DFT results

tetragonal AgRhPt<sub>2</sub>Al<sub>4</sub> (P4mm, no. 99)
functional: PET-OMat-S (machine-learned potential)
wavenumber of the lowest-lying optical phonon at the Brillouin zone centre (negative if imaginary): 50.86 cm^-1

HfRuIrAl (F-43m), on the lattice of TiRuIrAl
functional: PET-OMat-S (machine-learned potential)
wavenumber of the lowest-lying optical phonon at the Brillouin zone centre (negative if imaginary): 196.8 cm^-1

rhombohedral Ge<sub>7</sub>Si<sub>9</sub> (R3m, no. 160)
functional: DFT-PBEsol
wavenumber of the lowest-lying optical phonon at the Brillouin zone centre (negative if imaginary): 38.62 cm^-1
directionally averaged lattice thermal conductivity κ<sub>L</sub> at 300 K: 34.80 W/(m K)
300 K lattice thermal conductivity (LTC) transverse to the c axis: 41.23 W/(m K)
c-axis lattice thermal conductivity at 300 K: 21.94 W/(m K)
mean phonon thermal conductivity κ<sub>ph</sub> at 300 K, excluding phonon-isotope scattering: 38.76 W/(m K)

rhombohedral In<sub>4</sub>NAs<sub>2</sub>Sb (R3m, no. 160)
functional: DFT-r2SCAN
wavenumber of the lowest-lying optical phonon at the Brillouin zone centre (negative if imaginary): 30.30 cm^-1